## MgBi2 (P4/nmm, no. 129)
r²SCAN+rVV10 results
reflectance at 450 nm: 58 %
reflectance at 550 nm: 61 %
reflectance at 633 nm: 67 %
reflectance at 650 nm: 68 %

## Zr2GeSi (P21/m)
r²SCAN results
reflectance at 450 nm: 46 %
reflectance at 550 nm: 48 %
reflectance at 633 nm: 49 %
reflectance at 650 nm: 50 %

## CaLa2Mg9 (R-3m)
r²SCAN results
reflectance at 450 nm: 66 %
reflectance at 550 nm: 67 %
reflectance at 633 nm: 72 %
reflectance at 650 nm: 72 %

## Pt7Ge2B2 (Cmmm, no. 65)
r²SCAN results
reflectance at 450 nm: 54 %
reflectance at 550 nm: 58 %
reflectance at 633 nm: 58 %
reflectance at 650 nm: 58 %

## La2NiAg (P21/m, no. 11)
r²SCAN results
reflectance at 450 nm: 52 %
reflectance at 550 nm: 57 %
reflectance at 633 nm: 58 %
reflectance at 650 nm: 58 %

## Nb4WRh (P2/m)
r²SCAN results
reflectance at 450 nm: 58 %
reflectance at 550 nm: 64 %
reflectance at 633 nm: 69 %
reflectance at 650 nm: 69 %

## La3Pd7Cu2 (R-3m, no. 166)
r²SCAN results
reflectance at 450 nm: 54 %
reflectance at 550 nm: 56 %
reflectance at 633 nm: 57 %
reflectance at 650 nm: 57 %

## SrNiPt (P63/mmc, no. 194)
r²SCAN results
reflectance at 450 nm: 49 %
reflectance at 550 nm: 47 %
reflectance at 633 nm: 47 %
reflectance at 650 nm: 48 %

## Ca2In6Sn (P-3m1)
r²SCAN results
reflectance at 450 nm: 70 %
reflectance at 550 nm: 67 %
reflectance at 633 nm: 70 %
reflectance at 650 nm: 71 %

## TaNbNiP (P21/m)
r²SCAN results
reflectance at 450 nm: 50 %
reflectance at 550 nm: 50 %
reflectance at 633 nm: 53 %
reflectance at 650 nm: 54 %

## Hf3Pt4 (R-3, no. 148)
r²SCAN results
reflectance at 450 nm: 43 %
reflectance at 550 nm: 51 %
reflectance at 633 nm: 52 %
reflectance at 650 nm: 52 %

## Mo2Ga (I4/mmm, no. 139)
r²SCAN results
reflectance at 450 nm: 55 %
reflectance at 550 nm: 53 %
reflectance at 633 nm: 51 %
reflectance at 650 nm: 52 %